Calculated properties

formula & space group & system & theory & remark & result & measured \\
\hline
calcium titanium antimonide CaTiSb$_{2}$ & R$\bar{3}$m & - & r2SCAN+rVV10 & - & E$_{hull}$ 48 meV/atom; atomization energy per atom 3.99 eV atom⁻¹; total DOS at the Fermi energy 0.29 per eV per atom; unrenormalised electronic heat capacity coefficient 2.76 mJ/(mol K²); mass per unit volume 5.30 g/cm³; ΔE$_{f}$ with SOC -0.809 eV atom⁻¹ & - \\
SrCu5P2 & Immm & - & r2SCAN meta-GGA & - & E$_{hull}$ 57 meV/atom; atomization energy per atom 3.87 eV atom⁻¹; total DOS at the Fermi energy 0.29 per eV per atom; unrenormalised electronic heat capacity coefficient 5.52 mJ/(mol K²); mass per unit volume 6.48 g/cm³ & - \\
Ga$_{2}$CuIr$_{2}$CrTi$_{2}$ & P$\bar{4}$m2 & [100] axis strained uniaxially by +1.5% & PBEsol+DMFT & - & electronic specific heat coefficient C$_{el}$/T 42.016 mJ/(mol K²) & - \\
Ca3AlP3 & Pnma & - & r2SCAN meta-GGA & - & lattice vibrational entropy at 50 K 10.5 J/(mol K); lattice vibrational entropy at 100 K 48.3 J/(mol K); lattice vibrational entropy at 200 K 128.1 J/(mol K); lattice vibrational entropy at 298 K 188.3 J/(mol K); lattice vibrational entropy at 600 K 303.8 J/(mol K); lattice vibrational entropy at 1000 K 391.3 J/(mol K) & - \\
Fe$_{2}$Ir$_{2}$CaSrGe$_{4}$ & C222 & - & PBEsol+DMFT & doubtful: the result may owe much to the strain of another method's geometry & electronic specific heat coefficient C$_{el}$/T 48.65 mJ/(mol K²) & - \\
Ni$_{3}$Cu$_{2}$Al intermetallic & P$\bar{3}$m1 & - & r2SCAN meta-GGA & - & E$_{hull}$ 48 meV/atom; atomization energy per atom 4.46 eV atom⁻¹; total DOS at the Fermi energy 0.59 per eV per atom; unrenormalised electronic heat capacity coefficient 8.34 mJ/(mol K²); mass per unit volume 8.20 g/cm³ & - \\
TiTaSn & - & (001) film, about 7 Å thick, with Pb for the outermost Sn & PBEsol+DMFT & - & electronic specific heat coefficient C$_{el}$/T 6.594 mJ/(mol K²) & - \\
Ta$_{2}$VRh$_{5}$ intermetallic & Pbam & - & r2SCAN meta-GGA & - & E$_{hull}$ 13 meV/atom; atomization energy per atom 6.55 eV atom⁻¹; total DOS at the Fermi energy 0.47 per eV per atom; unrenormalised electronic heat capacity coefficient 8.88 mJ/(mol K²); mass per unit volume 13.17 g/cm³; ΔE$_{f}$ with SOC -0.582 eV atom⁻¹ & - \\
CaMgPd$_{2}$ intermetallic & P4/mmm & - & r2SCAN meta-GGA & - & E$_{hull}$ 65 meV/atom; atomization energy per atom 3.63 eV atom⁻¹; total DOS at the Fermi energy 0.30 per eV per atom; unrenormalised electronic heat capacity coefficient 2.80 mJ/(mol K²); mass per unit volume 6.23 g/cm³ & - \\
lithium nickel germanide Li$_{2}$Ni$_{3}$Ge$_{2}$ & R$\bar{3}$m & - & r2SCAN meta-GGA & - & E$_{hull}$ 0.0 meV/atom; atomization energy per atom 3.91 eV atom⁻¹; total DOS at the Fermi energy 0.39 per eV per atom; unrenormalised electronic heat capacity coefficient 6.37 mJ/(mol K²); mass per unit volume 6.27 g/cm³ & - \\
SrMn(CO3)2 & P-31c & - & a learned potential, harmonic, on a structure that the potential relaxed and DFT didn't & - & ω$_{upper}$/ω$_{lower}$ of the lowest phonon gap (MLIP, 1 if none) 1.15; zero-point energy from a machine-learned potential 100.3 meV/atom; S$_{vib}$ (298 K, MLIP) 193 J/(mol K) & - \\
magnesium vanadium oxide Mg$_{2}$V$_{2}$O$_{7}$ & C2/m & - & r2SCAN meta-GGA & - & coefficient of linear expansion at 300 K averaged over the three principal axes 10.31 ×10⁻⁶ K⁻¹; Grüneisen constant γ at 300 K 1.459; C$_{p}$(300 K) 201.0 J/(mol K); S(298.15 K) 197.7 J/(mol K) & Mg2V2O7 (phase not stated): heat capacity 48.63 cal/(mol K) (298 K); Mg2V2O7 (triclinic, P-1): standard entropy 200.4 J/(mol K) (298 K) \\
palladium platinum antimonide PdPtSb & P4/nmm & - & r2SCAN meta-GGA & - & E$_{hull}$ 99 meV/atom; atomization energy per atom 4.42 eV atom⁻¹; total DOS at the Fermi energy 0.69 per eV per atom; unrenormalised electronic heat capacity coefficient 4.86 mJ/(mol K²); mass per unit volume 12.86 g/cm³; ΔE$_{f}$ with SOC -0.287 eV atom⁻¹ & - \\
scandium rhodium boride ScRh$_{3}$B$_{2}$ & P6/mmm & - & PBEsol+DMFT & - & electronic specific heat coefficient C$_{el}$/T 6.036 mJ/(mol K²) & - \\
BaMg$_{9}$Au$_{2}$ intermetallic & I4$_{1}$/amd & - & r2SCAN meta-GGA & - & E$_{hull}$ 0.0 meV/atom; atomization energy per atom 2.35 eV atom⁻¹; total DOS at the Fermi energy 0.48 per eV per atom; unrenormalised electronic heat capacity coefficient 13.6 mJ/(mol K²); mass per unit volume 4.46 g/cm³; ΔE$_{f}$ with SOC -0.332 eV atom⁻¹ & - \\
NaGe$_{3}$P$_{3}$ & Pmc2$_{1}$ & - & r2SCAN meta-GGA & - & lattice vibrational entropy at 50 K 21.0 J/(mol K); lattice vibrational entropy at 100 K 64.4 J/(mol K); lattice vibrational entropy at 200 K 144.2 J/(mol K); lattice vibrational entropy at 298 K 203.7 J/(mol K); lattice vibrational entropy at 600 K 318.5 J/(mol K); lattice vibrational entropy at 1000 K 406.0 J/(mol K) & - \\
LaScTaIr$_{2}$ intermetallic & I$\bar{4}$m2 & - & r2SCAN meta-GGA & - & E$_{hull}$ 62 meV/atom; atomization energy per atom 6.81 eV atom⁻¹; total DOS at the Fermi energy 0.71 per eV per atom; unrenormalised electronic heat capacity coefficient 8.30 mJ/(mol K²); mass per unit volume 11.6 g/cm³; ΔE$_{f}$ with SOC -0.780 eV atom⁻¹ & - \\
calcium gold aluminum silicide CaAu$_{4}$Al$_{8}$Si & P4mm & - & r2SCAN meta-GGA & - & E$_{hull}$ 13 meV/atom; atomization energy per atom 4.03 eV atom⁻¹; total DOS at the Fermi energy 0.27 per eV per atom; unrenormalised electronic heat capacity coefficient 9.0 mJ/(mol K²); mass per unit volume 6.86 g/cm³; ΔE$_{f}$ with SOC -0.560 eV atom⁻¹ & - \\
silver bismuth sulfide Ag$_{5}$BiS$_{6}$ & C2/m & - & r2SCAN meta-GGA & - & E$_{hull}$ 70 meV/atom; atomization energy per atom 2.97 eV atom⁻¹; total DOS at the Fermi energy 0.44 per eV per atom; unrenormalised electronic heat capacity coefficient 12.4 mJ/(mol K²); mass per unit volume 6.41 g/cm³; ΔE$_{f}$ with SOC -0.080 eV atom⁻¹ & - \\
beta-TiLi$_{2}$O$_{3}$ & C2/c & - & PBEsol, harmonic & - & upper bound over lower bound of the lowest phononic bandgap from DFT-PBEsol (taken as 1 without a gap) 1; ZPE (PBEsol) 70.7 meV/atom; PBEsol vibrational entropy S$_{vib}$ at 298 K 94.8 J/(mol K); harmonic volumetric lattice heat capacity C$_{V}$/V at 298 K (PBEsol) 3.56 MJ/(m³·K) & standard entropy 91.8 J/(mol K) (298.15 K) \\
PdNi$_{3}$Ti$_{2}$HfAs$_{4}$ & Pm & - & r2SCAN meta-GGA & - & E$_{hull}$ 30 meV/atom; atomization energy per atom 4.87 eV atom⁻¹; total DOS at the Fermi energy 0.17 per eV per atom; unrenormalised electronic heat capacity coefficient 4.4 mJ/(mol K²); mass per unit volume 8.38 g/cm³; ΔE$_{f}$ with SOC -0.755 eV atom⁻¹ & - \\
CuBS$_{2}$ & I$\bar{4}$2d & - & PET-OMAD-S (machine-learned potential) & - & lowest ω$_{opt}$(Γ) (< 0 if imaginary) 102.3 cm-1; coefficient of linear expansion at 300 K averaged over the three principal axes 6.981 ×10⁻⁶ K⁻¹; Grüneisen constant γ at 300 K 1.084; C$_{p}$(300 K) 78.44 J/(mol K); S(298.15 K) 81.72 J/(mol K) & - \\
ZrFe4As2 & P42/mnm & - & PBEsol+DMFT at 600 K with a fixed double counting & - & proportion of states on the magnetic ions at the poorer edge of the DMFT band gap, defined as 0 if the gap is absent or set by a broad band 0.00 %; electronic heat capacity coefficient by DMFT 112.0 mJ/(mol K²) & - \\
rhombohedral graphite (C) & - & - & r2SCAN+rVV10 & - & E$_{hull}$ 0.0 meV/atom; atomization energy per atom 7.71 eV atom⁻¹; total DOS at the Fermi energy 0.002 per eV per atom; unrenormalised electronic heat capacity coefficient 0.005 mJ/(mol K²); mass per unit volume 2.28 g/cm³ & C (graphite, P63/mmc): Sommerfeld coefficient 0.0138 mJ/(mol K²), density 2.26 g/cm³ (298 K); C (phase not stated): cohesive energy 7.37 eV per atom (0 K) \\
zirconium tantalum niobium germanide Zr$_{2}$TaNbGe$_{2}$ & Immm & biaxially strained by -1.2% in the (001) plane & PBEsol+DMFT & - & electronic specific heat coefficient C$_{el}$/T 6.678 mJ/(mol K²) & - \\
titanium vanadium nitride TiVN$_{2}$ & R$\bar{3}$m & - & PBEsol+DMFT & - & electronic specific heat coefficient C$_{el}$/T 10.212 mJ/(mol K²) & - \\
Ca$_{7}$Mg$_{3}$ glass & - & - & r2SCAN meta-GGA & a learned potential made the glass & phonon entropy S$_{ph}$ (T = 300 K) 4.91 k_B per atom; zero-point vibrational energy (ZPVE) 23.4 meV/atom & - \\
titanium gallium carbide Ti$_{4}$GaC$_{2}$ & Cmcm & - & r2SCAN, harmonic & - & harmonic vibrational entropy at 298 K from r2SCAN 133.0 J/(mol K); max. phonon frequency at q = 0 (r2SCAN, without NAC) 631 cm-1; most negative vibrational frequency with the r2SCAN meta-GGA (0 if all frequencies are real) 0 cm-1; minimum optical phonon frequency at q = 0 (r2SCAN, imaginary given as negative) 105 cm-1; phonon DOS centroid (r2SCAN) 336 cm-1; ZPVE (r²SCAN) 62.5 meV/atom & - \\
InAlSn intermetallic & F$\bar{4}$3m & - & r2SCAN meta-GGA & - & E$_{hull}$ 125 meV/atom; atomization energy per atom 2.96 eV atom⁻¹; total DOS at the Fermi energy 0.21 per eV per atom; unrenormalised electronic heat capacity coefficient 1.47 mJ/(mol K²); mass per unit volume 5.56 g/cm³; ΔE$_{f}$ with SOC 0.125 eV atom⁻¹ & - \\
MgMnSn intermetallic & P4/nmm & - & r2SCAN meta-GGA & - & E$_{hull}$ 0.0 meV/atom; atomization energy per atom 2.90 eV atom⁻¹; total DOS at the Fermi energy 0.35 per eV per atom; unrenormalised electronic heat capacity coefficient 2.49 mJ/(mol K²); mass per unit volume 5.23 g/cm³; ΔE$_{f}$ with SOC -0.167 eV atom⁻¹ & - \\
amorphous Ge$_{3}$Se$_{7}$ & - & - & r2SCAN+rVV10 & a learned potential made the glass & phonon entropy S$_{ph}$ (T = 300 K) 4.79 k_B per atom; zero-point vibrational energy (ZPVE) 28.9 meV/atom & - \\
iron zinc antimonide Fe$_{3}$ZnSb$_{12}$ & R$\bar{3}$ & - & r2SCAN meta-GGA & - & E$_{hull}$ 85 meV/atom; atomization energy per atom 2.81 eV atom⁻¹; total DOS at the Fermi energy 0.36 per eV per atom; unrenormalised electronic heat capacity coefficient 13.8 mJ/(mol K²); mass per unit volume 7.00 g/cm³; ΔE$_{f}$ with SOC 0.069 eV atom⁻¹ & - \\